Computed values

Within r2SCAN with HSE06 band edges, a germanium vacancy defect in Sr3GeO5 (P4/ncc) is found to have a no-phonon line energy for hole trapping by the defect in charge state -3 of 2.41 eV, a lattice relaxation energy for hole capture by the -3 charge state of 1.74 eV, an average phonon energy ⟨ħω⟩ for hole trapping at a defect of charge -3 of 12 meV, a lower bound on the Huang–Rhys factor S for hole capture in charge state -3 of 145.6 and a classical barrier ΔE_b for non-radiative hole capture in the -3 charge state of 0.06 eV.

CaZn3O4 (Amm2) was studied in r2SCAN shifted to the HSE06 gap, where its direct absorption edge (α = 1 μm⁻¹) equals 2.90 eV, its computed offset of the absorption onset above the band gap equals 0.06 eV, its direct absorption edge (α = 10 μm⁻¹) equals 3.70 eV, its direct contribution to the absorption coefficient at 589 nm equals 0.00 per μm and its ideal solar cell efficiency for a 0.5 μm thick absorber with direct absorption only equals 5.7 %.

Within DFT-r2SCAN, LiHgPb2 (R-3m) is found to have a mean atomic volume of 27.0 A^3/atom.

TaSn2 (Fddd) was studied in DFT-r2SCAN, where its elastic Debye temperature θ_D equals 270.0 K.

Within HSE06 + SOC, CsAuTe (Pmma) is found to have an electrical conductivity per relaxation time σ/τ of the undoped material at 900 K of 0.00019 ×10¹⁸ per Ω m s.

Within DFT-r2SCAN, Y3Mg3Au2Ga (P-62m) is found to have a Drude plasma frequency of 3.63 eV, an rms Fermi velocity ⟨v_F²⟩^(1/2) of 4.23 ×10⁵ m/s, a ρ·λ of 17.5 ×10⁻¹⁶ Ω m², a lowest plasma frequency ω_p of 2.63 eV, an ω_p,max of 5.08 eV and a ρλ product along the best axis of 9.87 ×10⁻¹⁶ Ω m².

Within r2SCAN+U, ZnCoFe4O8 (R3m) is found to have an effective density of states in the valence band at 300 K of 1.1e+20 cm^-3, a valence-band separation E_v1 − E_v2 within the VBM spin channel of 0.46 eV and an absolute VBM↑–VBM↓ separation of 0.54 eV.

Within DFT-r2SCAN, amorphous Ni50W28B22 (at.%) (remark: a learned potential made the glass; this method failed its lab check) is found to have a total thermal conductivity λ at T = 100 K of 2.01 W/(m K), a total thermal conductivity λ at T = 150 K of 2.86 W/(m K), a total thermal conductivity λ at T = 200 K of 3.66 W/(m K), a total thermal conductivity λ at T = 250 K of 4.44 W/(m K), a total thermal conductivity λ at T = 400 K of 6.76 W/(m K) and a total thermal conductivity λ at T = 500 K of 8.32 W/(m K).

Within rMS-RPBEl, RhCo2Ni (Pmm2) is found to have a magnetic moment per atom of 1.28 Bohr magnetons per atom.

Within DFT-r2SCAN, Ag2MgGeO4 (I-4) is found to have an elastic tensor component C11 of 124 GPa, an elastic tensor component C12 of 112 GPa, an elastic tensor component C13 of 91.8 GPa, an elastic tensor component C33 of 107 GPa, an elastic tensor component C44 of 9.3 GPa and an elastic tensor component C66 of 33.3 GPa.

Within PBEsol+D4, Rb2Li4PSb (Pmm2) (at the lattice parameters of Cs2Li4PSb) is found to have a computed min. direct gap of 0.410 eV.

A defect pair of phosphorus incorporated on the germanium sublattice and oxygen at an interstitial site in zincblende Si0.5Ge0.5 (chemically ordered alloy) was studied in DFT-HSE06 (remark: shallow levels aren't counted), where its maximum stable defect charge q equals 1 e and its lowest stable charge state equals -1 e.

Within DFT-r2SCAN, Sc2GaSi2 (P4/mbm) is found to have a ρλ product along the least favorable axis of 22.5 ×10⁻¹⁶ Ω m².

RbSb2 (C2/m) was studied in r2SCAN+rVV10, where its upper limit of the phonon spectrum equals 187 1/cm, its maximum longitudinal phonon frequency at the Gamma point equals 186 1/cm, its phonon band centre equals 88 1/cm, its Debye temperature from the mean phonon frequency equals 170 K, its largest gap in the phonon spectrum equals 56 1/cm and its zero-point energy equals 16.4 meV/atom.

Within DFT-r2SCAN, Zn2Ge2As3P (C2) is found to have an elastic tensor component C44 of 59.0 GPa, an elastic tensor component C55 of 41.6 GPa, an elastic tensor component C66 of 60.6 GPa, an elastic tensor component C15 of -13.9 GPa, an elastic tensor component C25 of 0.7 GPa and an elastic tensor component C35 of 13.4 GPa.

Within r2SCAN+rVV10, Ba2IrN (I-42d) is found to have an average net Bader charge per Ba atom of 0.94 e, an average net Bader charge per Ir atom of -0.59 e and an average net Bader charge per N atom of -1.29 e.

LiLa2NbO6 (P2_1/c) (shear strain of +4.5% between the [001] and [010] directions) was studied in PET-OMAD-S+D3(BJ) (machine-learned potential), where its lowest ω_opt(Γ) (< 0 if imaginary) equals 75.51 1/cm.

PoSe2 (P-3m1) (temperature: 600, bands: hse06, carriers: electrons, doping: 19) was studied in strained cells' stresses (r2SCAN+rVV10), where its longitudinal elastic constant supplied to AMSET equals 53 GPa.

C12H18BaN8O10 (C2) was studied in r2SCAN+rVV10, where its electron density-of-states effective mass equals 8.3 m_0, its effective density of states in the conduction band at 300 K equals 6e+20 cm^-3, its E_CB2 − E_CB1 equals 0.02 eV, its hole effective mass m_h* equals 3.3 m_0, its effective hole mass for density of states calculations equals 8.5 m_0 and its effective density of states in the valence band at 300 K equals 6.2e+20 cm^-3.

Within WC, 4H-Ge(10-11) (P6_3/mmc) (H-passivated thin film, t = 4.2 Å) is found to have a surface ionisation energy of 4.86 eV.

Pb15RhS32(1 1 2) (I4) was studied in DFT-r2SCAN, where its surface energy σ equals 0.26 J m⁻².

Sc2HfZr4Ti (P4/mmm) was studied in DFT-r2SCAN, where its mean atomic volume equals 22.7 A^3/atom.

Within DFT-HSE06, hydrogen at an interstitial site in Ag2Ta4O11 (R-3c) is found to have a (+/−) charge transition level above the VBM of 3.42 eV and a (+/−) charge transition level below the CBM of 0.71 eV.

Within DFT-HSE06, Cu2SiTe3 (Imm2) is found to have a magnetic moment per atom of 0.00 Bohr magnetons per atom.